NiAs-type CoS in P6₃/mmc was studied in PET-OMat-S (machine-learned potential), where its unit cell volume equals 50.17 Å³ and its number of atoms in the cell equals 4.

ordered Sn₀.₅Si₀.₅O₂ in P2 was studied in DFT-PBE, where its unit cell volume equals 285.4 Å³, its number of atoms in the cell equals 18 and its volume per atom equals 15.86 Å³.

Li₆MgGa₂ in R3̄m was studied in r2SCAN+rVV10, where its unit cell volume (hexagonal axes) equals 440.4 Å³ and its number of formula units Z equals 3.

Within DFT-HSE06, Hf2ZrGa3 in Cmmm is found to have a unit cell volume (Z = 2) of 221.0 Å³.

B1 TiC was studied in DFT-PBE, where its unit cell volume equals 81.48 Å³ and its number of atoms in the cell equals 8.

HgPdAu₆ in I4/mmm was studied in HSEsol, where its unit cell volume (Z = 2) equals 271.1 Å³.

LaCuPb in P6₃/mmc was studied in DFT-PBEsol, where its unit cell volume (Z = 2) equals 148.6 Å³.

CsCu₄S₃ in P4/mmm was studied in DFT-r2SCAN, where its unit cell volume equals 150.9 Å³ and its number of atoms in the cell equals 8.